Simulation summary

r2SCAN gives rhombohedral Pb2Zn3S3Te2 (R3m) a unit cell volume (hexagonal axes) of 850.5 Å³ and a number of formula units Z of 3.

r2SCAN+rVV10 predicts that orthorhombic TlCl (Pnma) has a unit-cell volume (Z = 4) of 236.8 Å³ and a volume per atom of 29.60 Å³.

r2SCAN gives hexagonal ScAl2B6 (P6/mmm) a unit-cell volume (Z = 1) of 80.46 Å³.

PBEsol predicts that RbReO3 (Pm-3m) has a conventional cell volume (5 atoms) of 60.25 Å³ and a volume per atom of 12.05 Å³.

HSE06+D3(BJ) gives trigonal ZrSn2S5Se (P3m1) a cell volume V (Z = 1) of 198.7 Å³ and a volume per atom of 22.08 Å³.

PBEsol+D3(BJ) gives orthorhombic InAl3As4 (Pmm2) a cell volume V of 189.6 Å³ and a number of formula units Z of 1.

r2SCAN+rVV10 predicts that rhombohedral Rb2TmInI6 (R-3) has a cell volume (hexagonal axes, Z = 3) of 1358 Å³.

r2SCAN+rVV10 gives orthorhombic Ba3AlS4I (Ima2) a conventional cell volume of 1088 Å³ and a number of formula units Z of 4.

r2SCAN gives Li2Zr3N4 (P-3m1) a unit cell volume of 100.8 Å³, a number of atoms in the cell of 9 and a volume per atom of 11.20 Å³.

SevenNet-l3i5 (machine-learned potential) gives monoclinic BeMg3Te4 (Cm) a unit-cell volume (16 atoms) of 504.3 Å³.

r2SCAN predicts that orthorhombic Mo2Co3Si4 (Imm2) has a unit cell volume (Z = 2) of 243.7 Å³.

r2SCAN predicts that Mo6ZnGa5C3 (Cmc21) has a conventional cell volume of 865.2 Å³, a number of atoms in the cell of 60 and a volume per atom of 14.42 Å³.

SevenNet-0 (machine-learned potential) predicts that monoclinic YSc2Al2N5 (C2/m) has a unit cell volume (Z = 2) of 223.5 Å³ and a volume per atom of 11.18 Å³.

r2SCAN0 gives triclinic Y8ScAl7O24 (P-1) a unit cell volume of 411.6 Å³ and a number of formula units Z of 1.

r2SCAN gives orthorhombic ordered MgZn0.5Cd0.5PtO4 (Imm2) a volume of the conventional unit cell of 324.6 Å³ and a number of atoms in the cell of 28.

r2SCAN predicts that YAgPd6O8 (Pm-3) has a volume of the conventional unit cell (Z = 1) of 192.6 Å³ and a volume per atom of 12.04 Å³.

MACE-MPA-0 (machine-learned potential) predicts that rhombohedral CuSnO3 (R32) has a cell volume V (hexagonal axes, 30 atoms) of 350.4 Å³.

r2SCAN predicts that monoclinic BeMg2Te2Se (Cm) has a conventional cell volume of 661.9 Å³ and a number of formula units Z of 4.

r2SCAN+rVV10 predicts that tetragonal PbMgSiTe4 (I-4) has a unit cell volume (Z = 2) of 451.8 Å³.

CHGNet 0.3.0 (machine-learned potential) predicts that MgCdTe2 (R3m) has a unit-cell volume (hexagonal axes) of 422.3 Å³ and a number of formula units Z of 3.

r2SCAN+rVV10 gives rhombohedral GeSb2STe3 (R3m) a cell volume (hexagonal axes) of 612.7 Å³, a number of formula units Z of 3 and a volume per atom of 29.18 Å³.

PET-OMat-S (machine-learned potential) gives KScZr2O6 (P4/mmm) a volume of the unit cell (Z = 1) of 137.5 Å³.

PBE+D3(BJ) predicts that rhombohedral CdSnO3 (R32) has a volume of the unit cell (hexagonal axes, Z = 6) of 399.8 Å³.

PBE+U predicts that monoclinic PdCrAsO4 (C2/c) has a conventional cell volume (56 atoms) of 951.4 Å³.

r2SCAN gives monoclinic Y2BiSbS6 (Pm) a unit cell volume (Z = 1) of 238.2 Å³.

PBE gives fcc Ag a cell volume V (4 atoms) of 71.18 Å³.

LAK gives MgZnSe2 (P3m1) a unit-cell volume of 100.6 Å³ and a number of atoms in the cell of 4.

PBEsol gives tetragonal GeZr2NbO8 (P-4m2) a cell volume V (12 atoms) of 129.5 Å³.

PET-MAD-S 1.6 (machine-learned potential) gives Fr2KI3 (P-3m1) a unit cell volume of 335.8 Å³ and a number of formula units Z of 1.

MACE-MPA-0 (machine-learned potential) gives PbPr2Sc2O7 (I4/mmm) a cell volume of 346.5 Å³, a number of formula units Z of 2 and a volume per atom of 14.44 Å³.

LDA predicts that cubic LiTaPtZn (F-43m) has a volume of the conventional unit cell (16 atoms) of 221.7 Å³.

r2SCAN predicts that orthorhombic ordered HgS0.2Te0.8 (Imm2) has a unit-cell volume (20 atoms) of 670.0 Å³.